Calculated properties

compound  space group  theory  relative spectral weight of the magnetic ions at the poorer edge of that gap [%]
CdCl2-type NiCl2  R-3m  PBEsol+DMFT at 600 K  48